Within r2SCAN+rVV10, Bi5 Ca8 Te1 (No. 82) is found to have a shear modulus of 20.9 GPa, a tensile modulus of 53.3 GPa, a Poisson's ratio σ of 0.27, a mass density of 5.66 g cm⁻³, a bulk modulus of 39.4 GPa and an A^U of 0.35.

Ba1 Fe1 O4 Rb2 (No. 82) was studied in HSE06 hybrid DFT, where its computed direct gap E_g^dir equals 3.00 eV.

Within HSE06 hybrid DFT, a pair made of N substituting for O and Al substituting for Ti in anatase TiO2 (remark: shallow levels aren't counted) is found to have a minimum stable charge of -2 e.

Within r2SCAN+rVV10, cubic KCl(100)/monoclinic SrBi2O4(100) is found to have an interfacial work of separation of 0.216 J/m2, a minimum atom–atom distance between film and substrate of 3.19 angstrom and a potential step due to the interface dipole of -0.0565 eV.